B3LYP-D3(BJ) gives the MeNHGeMe3 precursor at a temperature of 150 °C a reaction energy ΔE on oxide of -0.66 eV.